{"compound": "layered hexagonal ScN", "method": "PBE", "volume of the unit cell (Z = 2) [Å³]": 54.06, "volume per atom [Å³]": 13.52}
{"compound": "Al5NAs4", "space_group": "Cm", "method": "HSE06", "volume of the unit cell (Z = 2) [Å³]": 393.4, "volume per atom [Å³]": 19.67}
{"compound": "ordered Hg0.4Cd0.6Se0.2S0.8", "space_group": "#119", "method": "r2SCAN+rVV10", "volume of the unit cell [Å³]": 518.0, "number of atoms in the cell": 20}
{"compound": "Ti5SnP6", "space_group": "C2/m", "method": "PBE", "volume of the unit cell (24 atoms) [Å³]": 399.0}
{"compound": "chalcopyrite MgSiP2", "method": "GAM", "volume of the unit cell (16 atoms) [Å³]": 330.7, "volume per atom [Å³]": 20.67}
{"compound": "Li4CaCdGe2", "space_group": "R-3m", "method": "PBE+rVV10L", "volume of the unit cell (hexagonal axes, Z = 3) [Å³]": 426.4, "volume per atom [Å³]": 17.76}
{"compound": "CsRbAg2SSe", "space_group": "Pm", "method": "r2SCAN", "volume of the unit cell (6 atoms) [Å³]": 222.3}
{"compound": "cubic perovskite BaZrO3", "method": "SevenNet-0 (machine-learned potential)", "volume of the unit cell (Z = 1) [Å³]": 77.02}
{"compound": "MgIn2SeSTe2", "space_group": "#1", "method": "MACE-MPA-0 (machine-learned potential)", "volume of the unit cell (7 atoms) [Å³]": 229.0, "volume per atom [Å³]": 32.71}
{"compound": "SrAs4O6Br2", "space_group": "#139", "method": "rVV10", "volume of the unit cell (Z = 2) [Å³]": 424.8}
{"compound": "CdIn2S4", "space_group": "Fd-3m", "method": "r2SCAN+rVV10", "volume of the unit cell [Å³]": 1285, "number of atoms in the cell": 56, "volume per atom [Å³]": 22.95}
{"compound": "InTa2N2", "space_group": "#38", "method": "r2SCAN", "volume of the unit cell [Å³]": 2133, "number of atoms in the cell": 150, "volume per atom [Å³]": 14.22}
{"compound": "C15H19NO", "space_group": "P-1", "method": "r2SCAN+rVV10", "volume of the unit cell [Å³]": 608.4, "number of formula units Z": 2, "volume per atom [Å³]": 8.450}
{"compound": "NaAlAsH", "space_group": "#186", "method": "CAM-B3LYP", "volume of the unit cell (Z = 2) [Å³]": 149.4}
{"compound": "YCm4N5", "space_group": "#87", "method": "r2SCAN", "volume of the unit cell [Å³]": 314.2, "number of atoms in the cell": 20}
{"compound": "MoPd3", "space_group": "#139", "method": "EAM (force field)", "volume of the unit cell (8 atoms) [Å³]": 124.5}
{"compound": "ordered LaCuAl0.5Ga2.5", "space_group": "#38", "method": "r2SCAN", "volume of the unit cell (20 atoms) [Å³]": 383.1}
{"compound": "LaNiSb", "space_group": "#194", "method": "r2SCAN", "volume of the unit cell [Å³]": 143.0, "number of atoms in the cell": 6}
{"compound": "AlPSe4", "space_group": "#82", "method": "r2SCAN+rVV10", "volume of the unit cell (12 atoms) [Å³]": 310.2}
{"compound": "NbP", "space_group": "#109", "method": "r2SCAN", "volume of the unit cell [Å³]": 127.7, "number of formula units Z": 4, "volume per atom [Å³]": 15.96}
{"compound": "ZrSiC2", "space_group": "P63mc", "method": "PET-OMAD-S (machine-learned potential)", "volume of the unit cell (Z = 2) [Å³]": 105.9, "volume per atom [Å³]": 13.24}
{"compound": "B20 FeGe", "method": "r2SCAN", "volume of the unit cell [Å³]": 105.4, "number of formula units Z": 4, "volume per atom [Å³]": 13.17}
{"compound": "Tl2NiZrTe4", "space_group": "I-42m", "method": "r2SCAN", "remark": "doubtful", "volume of the unit cell (16 atoms) [Å³]": 517.3}
{"compound": "Cs3KI4", "space_group": "#65", "method": "LDA", "volume of the unit cell [Å³]": 756.4, "number of formula units Z": 2, "volume per atom [Å³]": 47.27}
{"compound": "Zr2TiPd3", "space_group": "Cmmm", "method": "r2SCAN", "volume of the unit cell [Å³]": 212.6, "number of formula units Z": 2}
{"compound": "TlF", "space_group": "#198", "method": "r2SCAN+rVV10", "volume of the unit cell (8 atoms) [Å³]": 163.0}
{"compound": "LaNbO4", "space_group": "I41/a", "method": "PET-OMAD-S (machine-learned potential)", "volume of the unit cell (Z = 4) [Å³]": 341.7}
{"compound": "LiBa2CuAs2", "space_group": "#187", "method": "PBE", "volume of the unit cell [Å³]": 315.5, "number of formula units Z": 2}
{"compound": "CuGaSeTe", "space_group": "#24", "method": "r2SCAN+D4", "volume of the unit cell [Å³]": 387.1, "number of atoms in the cell": 16}
{"compound": "HfPtSe2Te2", "space_group": "#8", "method": "vdW-DF2", "volume of the unit cell (Z = 2) [Å³]": 360.6}
{"compound": "TmFe2Al10", "space_group": "#63", "method": "PBE", "volume of the unit cell (52 atoms) [Å³]": 806.5}
{"compound": "Hg2HfI6", "space_group": "#1", "method": "vdW-DF3-opt2", "volume of the unit cell [Å³]": 371.4, "number of formula units Z": 1, "volume per atom [Å³]": 41.27}